Simulation summary

[r2SCAN meta-GGA] tetragonal tantalum tungsten ruthenium boride Ta₂WRu₅B₂ (space group P4/mbm): unit cell volume (20 atoms) = 261.2 Å³
[SCAN+rVV10] LuNi2P2 (space group P-3m1): cell volume = 73.89 Å³, number of formula units Z = 1